Calculated properties

compound	symmetry	method	remark	result	experimental value
1T-vanadium disulfide	P-3m1	r2SCAN+rVV10	-	calculated density 3.62 g/cm^3	-
glassy Si0.9Zr0.1O2	-	r2SCAN+rVV10	a learned potential made the glass	mass density (ρ) 2.489 g/cm^3; elastic modulus 67.340 GPa; average coordination number of the cations 4.135; mean bond length ⟨d⟩ 1.674 Å; formation energy -3.021 eV per atom	-
amorphous Zr89Ti11 oxide	-	r2SCAN+rVV10	a learned potential made the glass	mass density (ρ) 5.39 g/cm^3	-
tetragonal OsAl3	P4_2/mnm	DFT (r2SCAN)	-	calculated density 6.40 g/cm^3; formation energy with respect to competing phases 64 meV/atom; cohesive energy of the solid 5.18 eV per atom	-
CsCl-type RuGa	-	r2SCAN+rVV10	-	calculated density 10.61 g/cm^3; cohesive energy of the solid 5.20 eV per atom; DOS at the Fermi level 0.864 per eV per atom	-
orthorhombic Ac2Si2O7	Pnma	DFT (r2SCAN)	-	calculated density 6.17 g/cm^3; formation energy with respect to competing phases -75 meV/atom; cohesive energy of the solid 6.81 eV per atom	-
glassy As0.19Te0.81	-	r2SCAN+rVV10	-	mass density (ρ) 5.593 g/cm^3; average atomic coordination 2.383; mean bond length ⟨d⟩ 2.761 Å; formation energy 0.122 eV per atom	-
melt-quenched amorphous Co0.69Nb0.17W0.14	-	DFT (r2SCAN)	a learned potential made the glass	mass density (ρ) 10.740 g/cm^3; average atomic coordination 12.485; mean bond length ⟨d⟩ 2.631 Å; formation energy 0.153 eV per atom	-
TaPt4Al5	P4/mmm	DFT (r2SCAN)	-	calculated density 12.29 g/cm^3; average nearest-neighbor distance ⟨dNN⟩ 2.667 Å; length of lattice vector a 2.961 Å; c 16.90 Å; average of the 8 shortest interatomic distances from the Pt site 2.650 Å	-
amorphous Ge26Se69Te5	-	r2SCAN+rVV10	a learned potential made the glass	mass density (ρ) 4.202 g/cm^3; elastic modulus 13.830 GPa; average atomic coordination 2.540; mean bond length ⟨d⟩ 2.395 Å; formation energy -0.151 eV per atom	-
amorphous Fe54Co24B22	-	DFT (r2SCAN)	a learned potential made the glass	mass density (ρ) 7.59 g/cm^3	-
glassy Zn0.52In0.25Sn0.23Ox	-	r2SCAN+rVV10	a learned potential made the glass	mass density (ρ) 6.200 g/cm^3; elastic modulus 102.790 GPa; average coordination number of the cations 4.913; mean bond length ⟨d⟩ 2.057 Å; formation energy -1.666 eV per atom	-
monoclinic V(SH)S	P2_1/m	r2SCAN+rVV10	elastically unstable	calculated density 2.88 g/cm^3	-
glassy Zr0.6Sr0.4O1.6	-	r2SCAN+rVV10	a learned potential made the glass	mass density (ρ) 4.966 g/cm^3; elastic modulus 95.850 GPa; average coordination number of the cations 6.335; mean bond length ⟨d⟩ 2.313 Å; formation energy -3.531 eV per atom	-
amorphous Ge28As23Se49	-	r2SCAN+rVV10	a learned potential made the glass	mass density (ρ) 4.464 g/cm^3; elastic modulus 20.6 GPa; average atomic coordination 2.78; mean bond length ⟨d⟩ 2.423 Å; formation energy -0.111 eV per atom	-
V8Co	I4/mmm	DFT (r2SCAN)	-	calculated density 6.70 g/cm^3	-
orthorhombic Sc6MnRh5	Immm	DFT (r2SCAN)	-	calculated density 6.83 g/cm^3	-
glassy Ge0.05Sb0.12Se0.564S0.266	-	a learned potential	-	mass density (ρ) 3.920 g/cm^3; number density of atoms 33.09 atoms/nm³	-
monoclinic Ba2Zn3Se5	Cm	DFT (r2SCAN)	-	calculated density 5.19 g/cm^3; formation energy with respect to competing phases 100 meV/atom; cohesive energy of the solid 3.48 eV per atom	-
Sm7VO4Se8	Pbam	DFT (r2SCAN)	-	calculated density 6.77 g/cm^3	-
trigonal Gd3O4	P-3m1	DFT (r2SCAN)	-	calculated density 8.30 g/cm^3; formation energy with respect to competing phases 37 meV/atom; cohesive energy of the solid 6.85 eV per atom; DOS at the Fermi level 0.03 per eV per atom	-
tetragonal Mn2Fe5Al	P4/mmm	DFT (r2SCAN)	-	calculated density 7.09 g/cm^3; formation energy with respect to competing phases 77 meV/atom; cohesive energy of the solid 4.20 eV per atom; DOS at the Fermi level 0.45 per eV per atom	-
glassy Hf0.4Ta0.23Te0.37O2.12	-	r2SCAN+rVV10	a learned potential made the glass	mass density (ρ) 7.29 g/cm^3	-
BaNi2TiO6	P1	r2SCAN+U	-	calculated density 5.65 g/cm^3; formation energy with respect to competing phases 74 meV/atom	-
pyrochlore samarium zirconate	-	DFT (r2SCAN)	-	calculated density 6.60 g/cm^3; formation energy with respect to competing phases 0 meV/atom	density = 6490 kg/m³
monoclinic RuSF2	P2_1/m	r2SCAN+rVV10	-	calculated density 4.99 g/cm^3; formation energy with respect to competing phases 168 meV/atom; cohesive energy of the solid 4.21 eV per atom; DOS at the Fermi level 0.50 per eV per atom	-
Heusler TaNi2Al	-	DFT (PBEsol)	-	calculated density 10.42 g/cm^3; average nearest-neighbor distance ⟨dNN⟩ 2.563 Å; length of lattice vector a 5.920 Å; average of the 8 shortest interatomic distances from the Al site 2.563 Å	a = 5.949 Å (Cu2MnAl type)
rhombohedral Fe5Co4Ge	R-3m	DFT (r2SCAN)	-	calculated density 8.52 g/cm^3; formation energy with respect to competing phases 8 meV/atom; cohesive energy of the solid 4.79 eV per atom; DOS at the Fermi level 0.24 per eV per atom	-
witherite (barium carbonate)	Pnma	DFT (r2SCAN)	-	calculated density 4.23 g/cm^3; cohesive energy of the solid 6.06 eV per atom	density = 4.3 g/cm³ (witherite)
rock-salt indium monoselenide	-	DFT (r2SCAN)	-	calculated density 6.39 g/cm^3; formation energy with respect to competing phases 133 meV/atom; cohesive energy of the solid 3.01 eV per atom; DOS at the Fermi level 0.51 per eV per atom	InSe (rhombohedral, R3m): density = 5.59 g/cm³
triclinic Ge4As3PSe4	P1	r2SCAN+D3(BJ)	-	calculated density 4.860 g/cm^3; average nearest-neighbor distance ⟨dNN⟩ 2.387 Å; length of lattice vector a 6.071 Å; unit cell dimension b 7.609 Å; c 7.736 Å; mean bond length at the As site for 3-fold coordination 2.461 Å	-
orthorhombic BaIn2S2Se2	Cccm	DFT (r2SCAN)	-	calculated density 4.601 g/cm^3; average nearest-neighbor distance ⟨dNN⟩ 2.624 Å; length of lattice vector a 6.710 Å; unit cell dimension b 11.28 Å; c 11.23 Å; average of the 4 shortest interatomic distances from the In site 2.555 Å	-